DFT results

[HSE06] TiPdCoGa (space group F-43m) (remark: doubtful: the cell is unstable against strain in DFT): Hill-averaged shear modulus GH = 74.25 GPa, VRH-averaged elastic modulus E = 193.3 GPa, second-order elastic constant C11 = 211.0 GPa, second-order elastic constant C12 = 138.3 GPa, second-order elastic constant C44 = 119.3 GPa, Voigt-Reuss-Hill Poisson ratio ν_VRH = 0.302
[MACE-MPA-0 (machine-learned potential)] Al4Ta2C5 (aluminum tantalum carbide) (space group C2/m, No. 12), neutral carbon vacancy defect (next to 3 Al and 3 Ta), 33-site supercell, all Δμ = 0 relative to the elemental phases: energy of formation = 0.52 eV
[r2SCAN+rVV10 with HSE06 band edges] Ba2P2S6 (space group P21/c), Br on S's site, site 4e at 0.31 0.53 0.25: zero-phonon line energy E_ZPL for capture of an electron by the defect with charge +1 = 2.17 eV, relaxation energy for electron capture in charge state +1 = 1.12 eV, mean phonon energy ħω for electron capture at q = +1 = 26 meV, Huang–Rhys factor S (lower bound, electron capture, q = +1) = 42.3, classical energy barrier to non-radiative electron capture by the defect in charge state +1 = 0.25 eV, PL band maximum ħω_max for radiative capture of a CBM electron in charge state +1 = 1.05 eV
[r²SCAN] palladium metaarsenate (PdAs2O6) (space group P-31m, No. 162), temperature: 600 K: phonon frequency below which 50% of the heat is carried = 91 cm-1, phonon frequency below which 90% of the heat is carried = 263 cm-1
[TM] intermetallic HfZrCu (space group I4mm, No. 107): computed band gap = 0.00 eV
[HSE06] NaK3ZrSe4 (sodium potassium zirconium selenide) (space group P-43m, No. 215), at the lattice parameters of NaAg3ZrSe4: computed band gap = 2.52 eV
[r2SCAN+rVV10] AuInSe2 (space group P-1): energy above the hull (EAH) = 62 meV atom⁻¹, E_coh per atom = 3.35 eV atom⁻¹, crystal density = 7.29 g/cm^3, ΔEf with SOC = -0.371 eV atom⁻¹
[r2SCAN+rVV10] GeSi2C3 (space group P3m1, No. 156): ΔHf = 0.57 eV atom⁻¹
[r²SCAN] CaCu6As4 (calcium copper arsenide) (space group I4/mmm, No. 139): V/N = 16.2 Å3/atom
[r²SCAN] Cs3AuF8 (cesium gold fluoride) (space group P6_3mc, No. 186): V/N = 21.2 Å3/atom
[r2SCAN with HSE06 band edges] BaCuScS3 (space group Cmcm), S vacancy, site 8f at 0 0.37 0.55, in the growth that favours it most (remark: further charges may be stable): formation energy with the Fermi level at midgap = 1.83 eV
[WC] Cs3RuO4 (space group I4/mmm): average DOS within approximately ±0.2 eV of the Fermi level = 0.657 states/eV per atom, spin polarization P close to the Fermi level = 99.40 %, maximum local spin moment = 0.425 Bohr magnetons
[r²SCAN] intermetallic Ta7W (space group Cmmm, No. 65), +1% uniaxial strain parallel to [100]: V/N = 17.8 Å3/atom
[r2SCAN+rVV10] Pb6LaO7Br (space group Cmcm): mh* along a = 0.97 m_0, hole effective mass along the c axis = 1.1 m_0
[r2SCAN+rVV10] non-crystalline GaInSnOx (Ga:In:Sn = 38:37:25) (remark: a learned potential made the glass): mass per unit volume = 6.194 g/cm^3, modulus of elasticity = 110.767 GPa, avg. CN of cations = 5.263, average bond length d_avg = 2.040 Å, formation energy per atom (E_form) = -1.853 eV atom⁻¹
[r²SCAN] La2Pd3AgGe4 (space group P-4m2): La 5d PDOS at EF (states/eV/La atom) = 0.57, La 4f PDOS at EF (states/eV/La atom) = 0.095, Pd 4d PDOS at EF (states/eV/Pd atom) = 0.25, Ag 4d PDOS at EF (states/eV/Ag atom) = 0.090, Ge 4s PDOS at EF (states/eV/Ge atom) = 0.054, Ge 4p PDOS at EF (states/eV/Ge atom) = 0.41